DFT results

HfNb2Se6 in C2/m was studied in r2SCAN+rVV10, where its density of states at the Fermi level with spin-orbit coupling equals 0.30 per eV per atom. Ca3Pt9B2As in P-3m1 was studied in r2SCAN, where its density of states at the Fermi level with spin-orbit coupling equals 0.28 per eV per atom. Within r2SCAN, Pd3Cu2Au7 in Fmmm is found to have a density of states at the Fermi level with spin-orbit coupling of 0.30 per eV per atom. Ir2Cu3 in R-3m was studied in r2SCAN, where its density of states at the Fermi level with spin-orbit coupling equals 0.77 per eV per atom and its cohesive energy E_c including the spin-orbit interaction equals 4.84 eV/atom. Within r2SCAN, Eu6IO12 in R-3 is found to have a density of states at the Fermi level with spin-orbit coupling of 0.58 per eV per atom. Within r2SCAN, Pt2Au3Zn4 in C2/m is found to have a density of states at the Fermi level with spin-orbit coupling of 0.22 per eV per atom. Th2Cu4GaSi3 in P-4m2 was studied in r2SCAN, where its density of states at the Fermi level with spin-orbit coupling equals 0.26 per eV per atom. Sr2MgRh4Sn3 in P-4m2 was studied in r2SCAN, where its density of states at the Fermi level with spin-orbit coupling equals 0.43 per eV per atom. BaAu6Si in R-3m was studied in r2SCAN, where its density of states at the Fermi level with spin-orbit coupling equals 0.37 per eV per atom. Within r2SCAN, CrCoIr2 in Pmm2 is found to have a density of states at the Fermi level with spin-orbit coupling of 0.75 per eV per atom and a cohesive energy E_c including the spin-orbit interaction of 5.30 eV/atom. Within r2SCAN, RhPdSb4 in P2_1/c is found to have a density of states at the Fermi level with spin-orbit coupling of 0.47 per eV per atom. YIrCuSi2 in I-4m2 was studied in r2SCAN, where its density of states at the Fermi level with spin-orbit coupling equals 0.49 per eV per atom and its cohesive energy E_c including the spin-orbit interaction equals 5.56 eV/atom. SrSc2MgAu4 in R-3m was studied in r2SCAN, where its density of states at the Fermi level with spin-orbit coupling equals 0.67 per eV per atom. Within r2SCAN, Ba3RhPt6B2 in R-3m is found to have a density of states at the Fermi level with spin-orbit coupling of 0.42 per eV per atom. Ag7In2Sn2 in C2/m was studied in r2SCAN, where its density of states at the Fermi level with spin-orbit coupling equals 0.33 per eV per atom. Within r2SCAN, CuAuO2 in R-3m is found to have a density of states at the Fermi level with spin-orbit coupling of 0.20 per eV per atom.